Calculated properties

r2SCAN meta-GGA gives YPd3 (space group No. 139) a PDOS(EF) of yttrium 4d orbitals per eV per atom of Y of 0.58 and a PDOS(EF) of palladium 4d orbitals per eV per atom of Pd of 0.18.
r2SCAN+rVV10 gives Bi7Sb3 (space group No. 160) a PDOS(EF) of bismuth 6s orbitals per eV per atom of Bi of 0.011, a PDOS(EF) of bismuth 6p orbitals per eV per atom of Bi of 0.080, a PDOS(EF) of antimony 5s orbitals per eV per atom of Sb of 0.015 and a PDOS(EF) of antimony 5p orbitals per eV per atom of Sb of 0.057.
r2SCAN meta-GGA gives SrNiRhGa2 (space group No. 119) a PDOS(EF) of strontium 4d orbitals per eV per atom of Sr of 0.30, a PDOS(EF) of nickel 3d orbitals per eV per atom of Ni of 0.22, a PDOS(EF) of rhodium 4d orbitals per eV per atom of Rh of 0.29, a PDOS(EF) of gallium 4s orbitals per eV per atom of Ga of 0.048 and a PDOS(EF) of gallium 4p orbitals per eV per atom of Ga of 0.29.
r2SCAN meta-GGA predicts that Ba8Sr6Ni (space group No. 148) has a PDOS(EF) of barium 5d orbitals per eV per atom of Ba of 0.81, a PDOS(EF) of strontium 4d orbitals per eV per atom of Sr of 0.64 and a PDOS(EF) of nickel 3d orbitals per eV per atom of Ni of 0.096.
r2SCAN meta-GGA predicts that Pa2ZnAl3 (space group No. 194) has a PDOS(EF) of protactinium 6d orbitals per eV per atom of Pa of 0.53, a PDOS(EF) of protactinium 5f orbitals per eV per atom of Pa of 1.46, a PDOS(EF) of zinc 3d orbitals per eV per atom of Zn of 0.019 and a PDOS(EF) of aluminum 3p orbitals per eV per atom of Al of 0.18.
r2SCAN meta-GGA gives YCo2Ga3 (space group Cmcm) a PDOS(EF) of yttrium 4d orbitals per eV per atom of Y of 0.50, a PDOS(EF) of cobalt 3d orbitals per eV per atom of Co of 0.91, a PDOS(EF) of gallium 4s orbitals per eV per atom of Ga of 0.020 and a PDOS(EF) of gallium 4p orbitals per eV per atom of Ga of 0.20.
r2SCAN meta-GGA predicts that Hf3Ru4Ga (space group R-3m) has a PDOS(EF) of hafnium 5d orbitals per eV per atom of Hf of 0.34, a PDOS(EF) of ruthenium 4d orbitals per eV per atom of Ru of 0.35, a PDOS(EF) of gallium 4s orbitals per eV per atom of Ga of 0.082 and a PDOS(EF) of gallium 4p orbitals per eV per atom of Ga of 0.31.
r2SCAN meta-GGA gives Zr5In3Se (space group P63/mcm) a PDOS(EF) of zirconium 4d orbitals per eV per atom of Zr of 0.93, a PDOS(EF) of indium 5s orbitals per eV per atom of In of 0.004, a PDOS(EF) of indium 5p orbitals per eV per atom of In of 0.17 and a PDOS(EF) of selenium 4p orbitals per eV per atom of Se of 0.089.
r2SCAN meta-GGA gives TaCoRhGa (space group No. 216) a PDOS(EF) of tantalum 5d orbitals per eV per atom of Ta of 0.27, a PDOS(EF) of cobalt 3d orbitals per eV per atom of Co of 0.10, a PDOS(EF) of rhodium 4d orbitals per eV per atom of Rh of 0.11, a PDOS(EF) of gallium 4s orbitals per eV per atom of Ga of 0.003 and a PDOS(EF) of gallium 4p orbitals per eV per atom of Ga of 0.057.
r2SCAN meta-GGA gives BaMgAg (space group P-62m) a PDOS(EF) of barium 5d orbitals per eV per atom of Ba of 1.35 and a PDOS(EF) of silver 4d orbitals per eV per atom of Ag of 0.033.
r2SCAN meta-GGA predicts that LaVON (space group P4/nmm) has a PDOS(EF) of lanthanum 5d orbitals per eV per atom of La of 0.082, a PDOS(EF) of lanthanum 4f orbitals per eV per atom of La of 0.040, a PDOS(EF) of vanadium 3d orbitals per eV per atom of V of 1.24, a PDOS(EF) of oxygen 2p orbitals per eV per atom of O of 0.009 and a PDOS(EF) of nitrogen 2p orbitals per eV per atom of N of 0.063.
r2SCAN meta-GGA gives La2MgGa (space group No. 123) a PDOS(EF) of lanthanum 5d orbitals per eV per atom of La of 1.35, a PDOS(EF) of lanthanum 4f orbitals per eV per atom of La of 0.16, a PDOS(EF) of gallium 4s orbitals per eV per atom of Ga of 0.046 and a PDOS(EF) of gallium 4p orbitals per eV per atom of Ga of 0.84.
r2SCAN meta-GGA predicts that PrCuCd (space group No. 189) has a PDOS(EF) of praseodymium 5d orbitals per eV per atom of Pr of 1.51, a PDOS(EF) of copper 3d orbitals per eV per atom of Cu of 0.098 and a PDOS(EF) of cadmium 4d orbitals per eV per atom of Cd of 0.012.
r2SCAN meta-GGA predicts that ScZrCo4 (space group No. 216) has a PDOS(EF) of scandium 3d orbitals per eV per atom of Sc of 0.53, a PDOS(EF) of zirconium 4d orbitals per eV per atom of Zr of 0.57 and a PDOS(EF) of cobalt 3d orbitals per eV per atom of Co of 0.73.
r2SCAN meta-GGA gives MnAu14Sb (space group No. 38) a PDOS(EF) of manganese 3d orbitals per eV per atom of Mn of 0.31, a PDOS(EF) of gold 5d orbitals per eV per atom of Au of 0.082, a PDOS(EF) of antimony 5s orbitals per eV per atom of Sb of 0.049 and a PDOS(EF) of antimony 5p orbitals per eV per atom of Sb of 0.38.
r2SCAN meta-GGA gives Ti2Pd3Ag (space group No. 99) a PDOS(EF) of titanium 3d orbitals per eV per atom of Ti of 0.58, a PDOS(EF) of palladium 4d orbitals per eV per atom of Pd of 0.095 and a PDOS(EF) of silver 4d orbitals per eV per atom of Ag of 0.023.
r2SCAN meta-GGA predicts that MgGa5O8 (space group F-43m) has a PDOS(EF) of gallium 4s orbitals per eV per atom of Ga of 0.095, a PDOS(EF) of gallium 4p orbitals per eV per atom of Ga of 0.040 and a PDOS(EF) of oxygen 2p orbitals per eV per atom of O of 0.041.
r2SCAN meta-GGA gives Mg5Rh3 (space group No. 139) a PDOS(EF) of rhodium 4d orbitals per eV per atom of Rh of 0.28.
r2SCAN meta-GGA gives YTiMnGe2 (space group No. 119) a PDOS(EF) of yttrium 4d orbitals per eV per atom of Y of 0.26, a PDOS(EF) of titanium 3d orbitals per eV per atom of Ti of 0.70, a PDOS(EF) of manganese 3d orbitals per eV per atom of Mn of 0.69, a PDOS(EF) of germanium 4s orbitals per eV per atom of Ge of 0.006 and a PDOS(EF) of germanium 4p orbitals per eV per atom of Ge of 0.21.
r2SCAN meta-GGA gives LaY2Ni4In2 (space group No. 12) a PDOS(EF) of lanthanum 5d orbitals per eV per atom of La of 0.79, a PDOS(EF) of lanthanum 4f orbitals per eV per atom of La of 0.075, a PDOS(EF) of yttrium 4d orbitals per eV per atom of Y of 0.64, a PDOS(EF) of nickel 3d orbitals per eV per atom of Ni of 0.58, a PDOS(EF) of indium 5s orbitals per eV per atom of In of 0.031 and a PDOS(EF) of indium 5p orbitals per eV per atom of In of 0.60.
r2SCAN meta-GGA gives ScNi4Zn8 (space group No. 139) a PDOS(EF) of scandium 3d orbitals per eV per atom of Sc of 1.40, a PDOS(EF) of nickel 3d orbitals per eV per atom of Ni of 0.55 and a PDOS(EF) of zinc 3d orbitals per eV per atom of Zn of 0.013.
r2SCAN meta-GGA gives La2Rh2Cu (space group No. 71) a PDOS(EF) of lanthanum 5d orbitals per eV per atom of La of 0.64, a PDOS(EF) of lanthanum 4f orbitals per eV per atom of La of 0.069, a PDOS(EF) of rhodium 4d orbitals per eV per atom of Rh of 0.30 and a PDOS(EF) of copper 3d orbitals per eV per atom of Cu of 0.13.
r2SCAN meta-GGA predicts that Hf2SnP (space group No. 194) has a PDOS(EF) of hafnium 5d orbitals per eV per atom of Hf of 0.97, a PDOS(EF) of tin 5s orbitals per eV per atom of Sn of 0.042, a PDOS(EF) of tin 5p orbitals per eV per atom of Sn of 0.61 and a PDOS(EF) of phosphorus 3p orbitals per eV per atom of P of 0.096.
r2SCAN meta-GGA gives Y2Ni3 (space group Cmce) a PDOS(EF) of yttrium 4d orbitals per eV per atom of Y of 0.62 and a PDOS(EF) of nickel 3d orbitals per eV per atom of Ni of 0.44.